Simulation summary

formula  symmetry  system  measured  theory  Sommerfeld coefficient [mJ/(mol K²)]
C11b NbSi2  -  +6.75% shear, axes [100] and [001]  unstrained NbSi2 (P6222): Sommerfeld coefficient 3.45 mJ/(mol K²) (low-temperature specific heat)  PBEsol+DMFT  2.346
Zr2TiMoS8  P-3m1, #164  -  -  PBEsol+DMFT  7.94
ScCo2Al  Pm-3m, #221  -  -  PBEsol+DMFT  3.004
Ta2Zr3VN6  P-6m2, #187  -  -  PBEsol+DMFT  16.61
AuVS2  R-3m, #166  at p = 15 GPa  -  PBEsol+DMFT  4.964
NbSn  I4/mmm, #139  -  -  PBEsol+DMFT  4.346
Sc2NiAg  Fm-3m  -  -  PBEsol+DMFT  8.332
MoOBr2  C2/m, #12  (100) biaxial strain, ε = +2.4%  -  PBEsol+DMFT  6.088
Pt3Rh  P-6m2, #187  -  -  PBEsol+DMFT  20.820
Pd  Fm-3m  +0.8% uniaxial strain along [111]  unstrained Pd (Fm-3m): Sommerfeld coefficient 9.4 mJ/(mol K²)  PBEsol+DMFT  6.794
TiVS2Te2  P-6m2, #187  -  -  PBEsol+DMFT  24.546
TiSe2  P6_3mc, #186  -  -  PBEsol+DMFT  2.358
La2RuPtSi6  Amm2, #38  -  -  PBEsol+DMFT  6.88
1T-NbSe2  P-3m1  -  NbSe2 (2H, P63/mmc): Sommerfeld coefficient 18.51 mJ/(mol K²)  PBEsol+DMFT  4.731
LaRhGeO  P4/nmm, #129  (100) surface plane, film thickness 10.3 Å  -  PBEsol+DMFT  2.484
Pt4Ni5  I4/mmm  +1.6% biaxial strain in the (001) plane  -  PBEsol+DMFT  81.477